First-principles data

r2SCAN+D4 run on CuBC4N4 in P-43m, -3% uniaxial strain along [001] finished: lowest optical phonon at the zone centre (negative if imaginary) = 74.90 cm⁻¹, mean electronic relative permittivity = 3.146, long-wavelength refractive index (mean over directions) = 1.774, birefringence (extraordinary less ordinary index) = -0.033
r2SCAN+rVV10 run on Pt2Si(100) (I4/mmm) deposited on BaS(100) (Fm-3m) finished: shortest distance across = 2.39 Å, interface dipole = 2.59 eV
r2SCAN with spin–orbit coupling run on Na2Ni(CN)4·3H2O in P-1, No. 2 finished: valence spin splitting = 0.00 meV, valence spin splitting coefficient α = 0.00 eV Å, conduction spin splitting = 0.00 meV, conduction spin splitting coefficient α = 0.00 eV Å
r2SCAN+rVV10 run on monolayer PtS2 in contact with W(111) (remark: the sheet didn't stay whole) finished: unrelaxed work of separation = 4.781 J/m², spacing = 1.509 Å, work function of the contact = 4.227 eV, change of vacuum level on adding the sheet = 1.343 eV
r²SCAN run on PdAu2Sn2 in C2/c, No. 15 finished: mean Bader basin volume (Pd) = 18.9 Å³, mean Bader basin volume (Au) = 20.8 Å³, mean Bader basin volume (Sn) = 19.6 Å³
r²SCAN run on K3NaHg2F9 in P-3m1 finished: mean Bader charge (K) = 0.92 e, mean Bader charge (Na) = 0.90 e, mean Bader charge (Hg) = 1.44 e, mean Bader charge (F) = -0.73 e
GGA-PBEsol run on HgZn5S6 in P3m1, No. 156 finished: lowest optical phonon at the zone centre (negative if imaginary) = 25.14 cm⁻¹
r²SCAN run on SrCu7O12 in Im-3, No. 204 finished: largest atomic moment = 0.57 μB, magnetisation = 0.00 T, size of the spin polarisation at Fermi level = 0.00 %, lead of parallel spins over the best other order = -31 meV per magnetic atom
r2SCAN+rVV10 with HSE06 band edges run on Cu3TaTe4(110) (P-43m)/RbTmO2(0001) (R-3m) (remark: 4f levels left out) finished: valence offset (film less substrate) = -0.53 eV, conduction offset (film less substrate) = -4.02 eV
r2SCAN+rVV10 run on Li2PbPaCl8 in P-1 finished: site moments (Pa) = 0.92 μB
r²SCAN run on Ba2Mg7 in R-3m finished: bulk modulus = 26 GPa
harmonic phonons (r2SCAN+U, with PBEsol+U's Born charges) run on CaV2O4 in C2221, No. 20 finished: lowest optical phonon at Γ (negative if imaginary) by r2SCAN+U = 110 cm⁻¹, highest phonon at Γ without the LO shift by r2SCAN+U = 644 cm⁻¹, lowest phonon among the waves that double the cell (negative if imaginary) by r2SCAN+U = 71 cm⁻¹, most imaginary phonon (negative, or 0 if there is none) by r2SCAN+U = 0 cm⁻¹, top of the phonon spectrum by r2SCAN+U = 656 cm⁻¹, mean phonon frequency by r2SCAN+U = 367 cm⁻¹
HSE run on BaPu2O6 in P-31m, No. 162 finished: computed least direct gap = 2.38 eV
r2SCAN+rVV10 run on Cmcm VB(010) on Pmn21 AgCu2PS4(010) finished: shortest distance across = 1.97 Å, interface dipole = -1.31 eV
r2SCAN with HSE06 band edges run on ordered HgGeAs0.5P1.5 in C2, No. 5, interstitial H (H_{i}), in the growth that favours it most finished: formation energy with Fermi level at valence band top (charge +1) = 0.76 eV, formation energy with Fermi level at valence band top (charge 0) = 1.25 eV
HSE06+D3 run on monoclinic GeP finished: energy of formation = 0.0 eV/atom; vs experimental value: formation enthalpy -21 kJ/mol (298.15 K)